DFT results

With HSE06, we obtain for Pb2ZnWO6 (space group R-3) a volume of the unit cell (hexagonal axes, Z = 3) of 383.7 Å³.

With r²SCAN, we obtain for K2PdSSe (space group Cm) a unit cell volume (Z = 8) of 1027 Å³ and a volume per atom of 25.67 Å³.

With r²SCAN+rVV10, we obtain for BiBO3 (space group No. 146) a unit cell volume (hexagonal axes) of 195.4 Å³ and a number of formula units Z of 3.

Calculations on Mg3Mn3Se4Te2 (space group P3m1) with PBEsol (remark: not the ground state) yield a unit cell volume (12 atoms) of 327.6 Å³.

With PBEsol, we obtain for ordered Ge0.5Sn0.5S0.75Se0.25 (space group No. 8) a cell volume V of 352.9 Å³ and a number of atoms in the cell of 16.

With PET-OMat-S (machine-learned potential), we obtain for Ag4SrPSb (space group No. 160) a unit-cell volume (hexagonal axes, 21 atoms) of 464.6 Å³.

With r²SCAN, we obtain for FeMnTi (space group No. 63) a unit cell volume of 322.8 Å³, a number of formula units Z of 8 and a volume per atom of 13.45 Å³.

With LDA, we obtain for Al3BP2As2 (space group No. 25) a cell volume V of 150.5 Å³, a number of atoms in the cell of 8 and a volume per atom of 18.81 Å³.

With LDA, we obtain for OsSrCs2O6 (space group No. 225) a volume of the unit cell (Z = 4) of 641.2 Å³.

Calculations on Nb (space group Im-3m) with PBE yield a unit-cell volume of 36.24 Å³ and a number of atoms in the cell of 2.

With vdW-DF-cx, we obtain for SnCa2Se2S2 (space group No. 55) a unit-cell volume of 335.9 Å³ and a number of formula units Z of 2.

With PBE, we obtain for ZrC (space group P63/mmc) a conventional cell volume (Z = 2) of 55.23 Å³.

Calculations on Y3KO4F2 (space group No. 164) with r²SCAN+rVV10 yield a volume of the unit cell (10 atoms) of 147.6 Å³.

Calculations on Fe2SrF6 (space group No. 162) with PET-OMat-S (machine-learned potential) (remark: doubtful: it relaxed to a cell whose proportions differ from the given one's by over 8%) yield a unit cell volume (Z = 1) of 137.8 Å³.

Calculations on CsRbLi4I6 (space group C2/m) with PBEsol yield a volume of the conventional unit cell (24 atoms) of 834.4 Å³ and a volume per atom of 34.77 Å³.

With r²SCAN+SOC, we obtain for InTi6Sb2 (space group No. 189) a conventional cell volume of 170.6 Å³ and a number of atoms in the cell of 9.

With PET-OMAD-S (machine-learned potential), we obtain for GaBr3 (space group No. 167) a cell volume (hexagonal axes, Z = 6) of 613.8 Å³.

With r²SCAN, we obtain for Mn2OBr2 (space group No. 70) a unit cell volume (40 atoms) of 788.8 Å³.

With PBEsol, we obtain for Co3PtSr2 (space group No. 166) a cell volume V (hexagonal axes, 18 atoms) of 309.0 Å³.

Calculations on ordered BeZnTe1.5S0.5 (space group No. 8) with PET-MAD-S 1.6 (machine-learned potential) yield a unit-cell volume (16 atoms) of 373.4 Å³.

With AM05, we obtain for Cu3HfSe3S (space group No. 160) a volume of the unit cell (hexagonal axes, 24 atoms) of 529.1 Å³ and a volume per atom of 22.04 Å³.

Calculations on Cu2MgCl4 (space group Ama2) with PBEsol yield a cell volume of 605.9 Å³ and a number of formula units Z of 4.

With PET-OMat-S (machine-learned potential), we obtain for CsO2Cl (space group No. 63) a cell volume of 398.9 Å³ and a number of formula units Z of 4.

With r²SCAN+U, we obtain for BaLaCoO4 (space group C2/m) a unit-cell volume (28 atoms) of 389.8 Å³.